{"formula": "HfCuSiAs", "sg": "P4/nmm", "xc": "PBEsol", "conventional cell volume (Z = 2) [Å³]": 124.7}
{"formula": "ZnSr2O3", "sg": "#71", "xc": "rigid-ion Morse (force field)", "conventional cell volume (Z = 2) [Å³]": 179.7, "volume per atom [Å³]": 14.98}
{"formula": "TiB", "sg": "#62", "xc": "HSE06", "conventional cell volume [Å³]": 83.58, "number of formula units Z": 4}
{"formula": "MnNa2N2", "sg": "#72", "xc": "r2SCAN", "conventional cell volume [Å³]": 259.6, "number of atoms in the cell": 20}